{"formula": "BaIrSb2", "sg": "Cmcm", "case": "(001) surface", "xc": "r2SCAN meta-GGA", "surface energy per unit area [J/m²]": 0.7}
{"formula": "In2Si2O7 (110) surface", "sg": "C2/m, No. 12", "xc": "r2SCAN meta-GGA", "surface energy per unit area [J/m²]": 1.0}
{"formula": "K4Zn7Sn6Sb10 (01-12) surface", "sg": "R3m, No. 160", "xc": "r2SCAN meta-GGA", "remark": "may be polar", "surface energy per unit area [J/m²]": 0.5}
{"formula": "SrZnNiF6", "sg": "P-31c", "case": "(10-10) surface, ending in 4 F over ZnNi", "xc": "r2SCAN+U", "surface energy per unit area [J/m²]": 0.8}